DFT results

When In3Cu5O4 (Cm) is calculated with DFT-r2SCAN, the volume of the conventional unit cell is 379.7 Å³ and the number of formula units Z is 2.
When zirconium chromium germanide (ZrCrGe) (#62) is calculated with DFT-r2SCAN, the cell volume V (Z = 4) is 206.8 Å³.
When scheelite-type CaMoO4 (I41/a) is calculated with MACE-MPA-0 (machine-learned potential), the unit cell volume (Z = 4) is 330.9 Å³.
When intermetallic LiSn (#148) is calculated with DFT-r2SCAN, the volume of the conventional unit cell (hexagonal axes, 36 atoms) is 876.6 Å³ and the volume per atom is 24.35 Å³.
When La3SbPN (P21/m) is calculated with r2SCAN+rVV10, the volume of the unit cell is 362.0 Å³ and the number of formula units Z is 2.
When Zn3CdSSe3 (#156) is calculated with r2SCAN+D4, the unit cell volume is 184.7 Å³, the number of formula units Z is 1 and the volume per atom is 23.09 Å³.
We ran DFT-r2SCAN on Sn2Ge2PAs3 (#5) and found that its volume of the unit cell is 397.7 Å³ and its number of formula units Z is 2.
When Ba4PBr5 (#71) is calculated with DFT-HSE06, the cell volume (20 atoms) is 803.2 Å³ and the volume per atom is 40.16 Å³.